Zn2BeO3 (space group Imm2), V_Be defect, in the growth that favours it most
functional: r2SCAN with HSE06 band edges
formation energy with Fermi level in mid gap: 3.16 eV

Te2O5 (space group P21), V_O defect, site 2a at 0.17 0.58 0.79, in equilibrium with the phases into which the crystal would decompose
functional: r2SCAN with HSE06 band edges
remark: further charges may be stable
formation energy with Fermi level in mid gap: 1.75 eV